{"formula": "TiSi2C3", "sg": "I-4m2, #119", "case": "(001)-plane biaxial strain: +3%", "xc": "GGA-PBE", "directionally averaged hole effective mass (harmonic mean) [m₀]": 0.779, "strain energy [meV atom⁻¹]": 19.41, "average in-plane stress (σxx + σyy)/2 (tensile > 0) [GPa]": 8.971}
{"formula": "Al2GaN3", "sg": "I4/mmm, #139", "xc": "GGA-PBEsol", "directionally averaged hole effective mass (harmonic mean) [m₀]": 0.731, "arithmetic mean of the Voigt and Reuss shear moduli [GPa]": 195.6, "isotropic Young's modulus in the Voigt–Reuss–Hill (VRH) scheme [GPa]": 466.7, "stiffness matrix element C11 [GPa]": 569.5, "stiffness matrix element C12 [GPa]": 21.11}
{"formula": "AlBN2", "sg": "P-4m2, #115", "case": "(110)-plane biaxial strain: -1%", "xc": "GGA-PBEsol", "directionally averaged hole effective mass (harmonic mean) [m₀]": 0.701, "arithmetic mean of the Voigt and Reuss shear moduli [GPa]": 180.1, "isotropic Young's modulus in the Voigt–Reuss–Hill (VRH) scheme [GPa]": 444.6, "strain energy [meV atom⁻¹]": 2.385, "average in-plane stress (σxx + σyy)/2 (tensile > 0) [GPa]": -4.723}
{"formula": "rock-salt SrTe", "sg": "Fm-3m, #225", "case": "under 0.5 GPa", "xc": "WC", "directionally averaged hole effective mass (harmonic mean) [m₀]": 0.326}